Simulation summary

A Sb(Te) center in monoclinic Ga2Te3 (space group Cc) was studied in r2SCAN+rVV10, against HSE06's band edges, where its deepest defect transition level, from the nearer of the VBM and CBM equals 0.25 eV, its donor CTL below the CB minimum equals 1.32 eV, its E_A − E_V equals 0.25 eV, its classical carrier capture barrier ΔE_b equals 0.69 eV and its acceptor-related emission peak energy equals 0.84 eV.